r2SCAN run on Pu1 S1 in R3̄m, #166 finished: cell volume V (hexagonal axes, Z = 3) = 133.1 Å³
PET-OMAD-S (machine-learned potential) run on Cd4Te3Se in Amm2 finished: unit cell volume (16 atoms) = 550.7 Å³, volume per atom = 34.42 Å³
HSE06 run on Ge1 O6 Te1 Tl2 in R3, #146 finished: volume of the conventional unit cell (hexagonal axes) = 583.8 Å³, number of formula units Z = 3
HSE06 run on CuFeO2 in P3221 finished: unit-cell volume (12 atoms) = 166.3 Å³, volume per atom = 13.86 Å³
r2SCAN run on Co7 Ga1 Hf1 Lu3 in R3m, #160 finished: unit cell volume (hexagonal axes) = 530.3 Å³, number of atoms in the cell = 36
LDA run on Ag1 Cu2 Sn1 in P6̄m2, #187 finished: unit cell volume = 67.74 Å³, number of formula units Z = 1
CAM-B3LYP run on As4 Ba1 Na4 Sr3 in P4̄3m, #215 finished: unit cell volume = 383.9 Å³, number of formula units Z = 1, volume per atom = 31.99 Å³
r2SCAN run on calcite-type InBO3 in R-3c finished: conventional cell volume (hexagonal axes) = 316.0 Å³, number of formula units Z = 6
PBEsol run on Cd1 Li1 Pt1 V1 in F4̄3m, #216 finished: unit cell volume = 234.8 Å³, number of atoms in the cell = 16
r2SCAN+D4 run on Ne1 P2 in P3̄m1, #164 finished: unit cell volume = 68.70 Å³, number of atoms in the cell = 3
r2SCAN run on ScNbF6 in Fm-3m finished: cell volume V = 549.1 Å³, number of atoms in the cell = 32, volume per atom = 17.16 Å³
r2SCAN run on V2Mn3CoSi2 in R3m finished: unit cell volume (hexagonal axes) = 263.0 Å³, number of atoms in the cell = 24